First-principles data

When tetragonal Fe₄CoAl₅ in P4/mmm is calculated with DFT (r2SCAN), the net magnetic moment is 0.00 μB per atom.